Computed values

Compound & Space group & Method & Result \\
\hline
HfTi4Os & C2/m & DFT-r2SCAN & electronic density of states N(EF) with SO coupling 0.78 per eV per atom; SOC-corrected cohesive energy 5.69 eV/atom \\
monoclinic Ta2Nb4In3C3 & C2/c, #15 & DFT-r2SCAN & electronic density of states N(EF) with SO coupling 0.42 per eV per atom \\
hexagonal HfCuAl & P-62m, #189 & DFT-r2SCAN & electronic density of states N(EF) with SO coupling 0.28 per eV per atom; SOC-corrected cohesive energy 4.94 eV/atom \\
ScHf3Mn8 & Cm & DFT-r2SCAN & electronic density of states N(EF) with SO coupling 0.66 per eV per atom; SOC-corrected cohesive energy 4.14 eV/atom \\